At the r²SCAN+rVV10 level, InSn3GeTe5 (space group Cm) shows a conventional cell volume (Z = 2) of 601.6 Å³.